Simulation summary

Crystal	Symmetry	Theory	Result
tetragonal Ru$_4$ScY$_3$	P4/mmm, #123	DFT (r2SCAN)	Y 4d projected DOS at the Fermi level (states/eV per Y atom) 0.39; Sc 3d projected DOS at the Fermi level (states/eV per Sc atom) 0.34; Ru 4d projected DOS at the Fermi level (states/eV per Ru atom) 0.70
Y6IrSe3S2	C2/m	DFT (r2SCAN)	Y 4d projected DOS at the Fermi level (states/eV per Y atom) 0.61; Ir 5d projected DOS at the Fermi level (states/eV per Ir atom) 0.16; Se 4p projected DOS at the Fermi level (states/eV per Se atom) 0.079; S 3p projected DOS at the Fermi level (states/eV per S atom) 0.048
rhombohedral GaZnPdCa	R3m, #160	DFT (r2SCAN)	Ca 3d projected DOS at the Fermi level (states/eV per Ca atom) 0.44; Pd 4d projected DOS at the Fermi level (states/eV per Pd atom) 0.23; Zn 3d projected DOS at the Fermi level (states/eV per Zn atom) 0.011; Ga 4s projected DOS at the Fermi level (states/eV per Ga atom) 0.039; Ga 4p projected DOS at the Fermi level (states/eV per Ga atom) 0.87
Mg3RuRh2Sn3	P-62m	DFT (r2SCAN)	Ru 4d projected DOS at the Fermi level (states/eV per Ru atom) 0.66; Rh 4d projected DOS at the Fermi level (states/eV per Rh atom) 0.43; Sn 5s projected DOS at the Fermi level (states/eV per Sn atom) 0.054; Sn 5p projected DOS at the Fermi level (states/eV per Sn atom) 0.39
trigonal Al$_4$Ti$_8$C$_3$O	P$\bar{3}$m1, #164	DFT (r2SCAN)	Ti 3d projected DOS at the Fermi level (states/eV per Ti atom) 0.57; Al 3p projected DOS at the Fermi level (states/eV per Al atom) 0.12; C 2p projected DOS at the Fermi level (states/eV per C atom) 0.025; O 2p projected DOS at the Fermi level (states/eV per O atom) 0.10
Er₈CoGa₃	#186	DFT (r2SCAN)	Er 5d projected DOS at the Fermi level (states/eV per Er atom) 0.049; Co 3d projected DOS at the Fermi level (states/eV per Co atom) 0.038; Ga 4s projected DOS at the Fermi level (states/eV per Ga atom) 0.002; Ga 4p projected DOS at the Fermi level (states/eV per Ga atom) 0.024
rhombohedral GaCo$_4$Mn$_2$Ge	R$\bar{3}$m, #166	DFT (r2SCAN)	Mn 3d projected DOS at the Fermi level (states/eV per Mn atom) 0.51; Co 3d projected DOS at the Fermi level (states/eV per Co atom) 0.50; Ga 4s projected DOS at the Fermi level (states/eV per Ga atom) 0.017; Ga 4p projected DOS at the Fermi level (states/eV per Ga atom) 0.14; Ge 4s projected DOS at the Fermi level (states/eV per Ge atom) 0.017; Ge 4p projected DOS at the Fermi level (states/eV per Ge atom) 0.14
tetragonal IrCoScB$_2$	I$\bar{4}$m2, #119	DFT (r2SCAN)	Sc 3d projected DOS at the Fermi level (states/eV per Sc atom) 0.48; Co 3d projected DOS at the Fermi level (states/eV per Co atom) 0.59; Ir 5d projected DOS at the Fermi level (states/eV per Ir atom) 0.30; B 2p projected DOS at the Fermi level (states/eV per B atom) 0.15
orthorhombic Sn$_4$RuLa$_2$	Amm2, #38	DFT (r2SCAN)	La 5d projected DOS at the Fermi level (states/eV per La atom) 0.72; La 4f projected DOS at the Fermi level (states/eV per La atom) 0.11; Ru 4d projected DOS at the Fermi level (states/eV per Ru atom) 1.32; Sn 5s projected DOS at the Fermi level (states/eV per Sn atom) 0.062; Sn 5p projected DOS at the Fermi level (states/eV per Sn atom) 0.42
BiSc5Te4	Immm	r2SCAN+rVV10	Bi 6s projected DOS at the Fermi level (states/eV per Bi atom) 0.006; Bi 6p projected DOS at the Fermi level (states/eV per Bi atom) 0.090; Sc 3d projected DOS at the Fermi level (states/eV per Sc atom) 1.15; Te 5s projected DOS at the Fermi level (states/eV per Te atom) 0.006; Te 5p projected DOS at the Fermi level (states/eV per Te atom) 0.064
Mn2FeAl	Imm2	DFT (r2SCAN)	Mn 3d projected DOS at the Fermi level (states/eV per Mn atom) 0.38; Fe 3d projected DOS at the Fermi level (states/eV per Fe atom) 0.53; Al 3p projected DOS at the Fermi level (states/eV per Al atom) 0.21
monoclinic PdAg$_5$Te$_6$	C2/m, #12	r2SCAN+rVV10	Ag 4d projected DOS at the Fermi level (states/eV per Ag atom) 0.14; Pd 4d projected DOS at the Fermi level (states/eV per Pd atom) 0.29; Te 5s projected DOS at the Fermi level (states/eV per Te atom) 0.014; Te 5p projected DOS at the Fermi level (states/eV per Te atom) 0.74
tetragonal Zn$_4$MnHf$_5$	P4/mmm, #123	DFT (r2SCAN)	Hf 5d projected DOS at the Fermi level (states/eV per Hf atom) 0.46; Mn 3d projected DOS at the Fermi level (states/eV per Mn atom) 0.28; Zn 3d projected DOS at the Fermi level (states/eV per Zn atom) 0.009
K2Sc2Bi2Se	I4/mmm	r2SCAN+rVV10	Sc 3d projected DOS at the Fermi level (states/eV per Sc atom) 0.18; Bi 6s projected DOS at the Fermi level (states/eV per Bi atom) 0.007; Bi 6p projected DOS at the Fermi level (states/eV per Bi atom) 0.38; Se 4p projected DOS at the Fermi level (states/eV per Se atom) 0.058
trigonal AlMg$_2$La$_3$	P$\bar{3}$m1, #164	DFT (r2SCAN)	La 5d projected DOS at the Fermi level (states/eV per La atom) 1.34; La 4f projected DOS at the Fermi level (states/eV per La atom) 0.13; Al 3p projected DOS at the Fermi level (states/eV per Al atom) 0.55
orthorhombic AlIn$_5$Ca$_6$	Cmmm, #65	DFT (r2SCAN)	Ca 3d projected DOS at the Fermi level (states/eV per Ca atom) 0.31; In 5s projected DOS at the Fermi level (states/eV per In atom) 0.040; In 5p projected DOS at the Fermi level (states/eV per In atom) 0.44; Al 3p projected DOS at the Fermi level (states/eV per Al atom) 0.48
monoclinic Sn$_2$AgCaTe$_4$	P2/m, #10	r2SCAN+rVV10	Ag 4d projected DOS at the Fermi level (states/eV per Ag atom) 0.078; Ca 3d projected DOS at the Fermi level (states/eV per Ca atom) 0.092; Sn 5s projected DOS at the Fermi level (states/eV per Sn atom) 0.20; Sn 5p projected DOS at the Fermi level (states/eV per Sn atom) 0.043; Te 5s projected DOS at the Fermi level (states/eV per Te atom) 0.008; Te 5p projected DOS at the Fermi level (states/eV per Te atom) 0.29
orthorhombic PdIr$_2$Mg$_3$Y$_2$La	Amm2, #38	DFT (r2SCAN)	La 5d projected DOS at the Fermi level (states/eV per La atom) 0.86; La 4f projected DOS at the Fermi level (states/eV per La atom) 0.10; Y 4d projected DOS at the Fermi level (states/eV per Y atom) 0.82; Ir 5d projected DOS at the Fermi level (states/eV per Ir atom) 0.32; Pd 4d projected DOS at the Fermi level (states/eV per Pd atom) 0.10
tetragonal AuCo$_2$Zr$_5$	I4/mcm, #140	DFT (r2SCAN)	Zr 4d projected DOS at the Fermi level (states/eV per Zr atom) 0.69; Co 3d projected DOS at the Fermi level (states/eV per Co atom) 0.54; Au 5d projected DOS at the Fermi level (states/eV per Au atom) 0.062
tetragonal PaOTe	P4/nmm, #129	r2SCAN+rVV10	Pa 6d projected DOS at the Fermi level (states/eV per Pa atom) 0.13; Pa 5f projected DOS at the Fermi level (states/eV per Pa atom) 1.16; O 2p projected DOS at the Fermi level (states/eV per O atom) 0.008; Te 5s projected DOS at the Fermi level (states/eV per Te atom) 0.003; Te 5p projected DOS at the Fermi level (states/eV per Te atom) 0.070
Ba3MgPt2O9	P-3m1	DFT (r2SCAN)	Ba 5d projected DOS at the Fermi level (states/eV per Ba atom) 0.094; Pt 5d projected DOS at the Fermi level (states/eV per Pt atom) 1.18; O 2p projected DOS at the Fermi level (states/eV per O atom) 0.43
tetragonal Au$_7$Sr$_2$Sb	P$\bar{4}$m2, #115	DFT (r2SCAN)	Sr 4d projected DOS at the Fermi level (states/eV per Sr atom) 0.26; Au 5d projected DOS at the Fermi level (states/eV per Au atom) 0.070; Sb 5s projected DOS at the Fermi level (states/eV per Sb atom) 0.043; Sb 5p projected DOS at the Fermi level (states/eV per Sb atom) 0.42
orthorhombic SnAg$_5$Ca$_6$	Immm, #71	DFT (r2SCAN)	Ca 3d projected DOS at the Fermi level (states/eV per Ca atom) 0.51; Ag 4d projected DOS at the Fermi level (states/eV per Ag atom) 0.028; Sn 5s projected DOS at the Fermi level (states/eV per Sn atom) 0.016; Sn 5p projected DOS at the Fermi level (states/eV per Sn atom) 0.49
Sc2Cr4Fe3C3	C2/c	DFT (r2SCAN)	Sc 3d projected DOS at the Fermi level (states/eV per Sc atom) 0.31; Cr 3d projected DOS at the Fermi level (states/eV per Cr atom) 1.00; Fe 3d projected DOS at the Fermi level (states/eV per Fe atom) 0.71; C 2p projected DOS at the Fermi level (states/eV per C atom) 0.080
cubic SnAuScCa	F$\bar{4}$3m, #216	DFT (r2SCAN)	Ca 3d projected DOS at the Fermi level (states/eV per Ca atom) 0.39; Sc 3d projected DOS at the Fermi level (states/eV per Sc atom) 0.89; Au 5d projected DOS at the Fermi level (states/eV per Au atom) 0.046; Sn 5s projected DOS at the Fermi level (states/eV per Sn atom) 0.022; Sn 5p projected DOS at the Fermi level (states/eV per Sn atom) 0.15
tetragonal CuPt$_{12}$Mg$_3$	P4/mmm, #123	DFT (r2SCAN)	Pt 5d projected DOS at the Fermi level (states/eV per Pt atom) 0.86; Cu 3d projected DOS at the Fermi level (states/eV per Cu atom) 0.27
monoclinic AuIrBa$_4$Br$_2$	P2/m, #10	r2SCAN+rVV10	Ba 5d projected DOS at the Fermi level (states/eV per Ba atom) 0.87; Ir 5d projected DOS at the Fermi level (states/eV per Ir atom) 0.11; Au 5d projected DOS at the Fermi level (states/eV per Au atom) 0.013; Br 4p projected DOS at the Fermi level (states/eV per Br atom) 0.090
tetragonal Ni$_2$Y$_2$B$_2$CN	P4mm, #99	DFT (r2SCAN)	Y 4d projected DOS at the Fermi level (states/eV per Y atom) 0.41; Ni 3d projected DOS at the Fermi level (states/eV per Ni atom) 0.58; B 2p projected DOS at the Fermi level (states/eV per B atom) 0.22; C 2p projected DOS at the Fermi level (states/eV per C atom) 0.17; N 2p projected DOS at the Fermi level (states/eV per N atom) 0.10
tetragonal Pr$_3$Si$_2$	P4/mbm, #127	DFT (r2SCAN)	Pr 5d projected DOS at the Fermi level (states/eV per Pr atom) 0.93; Si 3p projected DOS at the Fermi level (states/eV per Si atom) 0.22
tetragonal Zn$_2$AgV	P4/mmm, #123	DFT (r2SCAN)	V 3d projected DOS at the Fermi level (states/eV per V atom) 0.63; Ag 4d projected DOS at the Fermi level (states/eV per Ag atom) 0.026; Zn 3d projected DOS at the Fermi level (states/eV per Zn atom) 0.006
tetragonal RhTiHf$_2$	P4/mmm, #123	DFT (r2SCAN)	Hf 5d projected DOS at the Fermi level (states/eV per Hf atom) 0.38; Ti 3d projected DOS at the Fermi level (states/eV per Ti atom) 0.45; Rh 4d projected DOS at the Fermi level (states/eV per Rh atom) 0.22
tetragonal AlIn$_2$Mg	I$\bar{4}$m2, #119	DFT (r2SCAN)	In 5s projected DOS at the Fermi level (states/eV per In atom) 0.13; In 5p projected DOS at the Fermi level (states/eV per In atom) 0.31; Al 3p projected DOS at the Fermi level (states/eV per Al atom) 0.31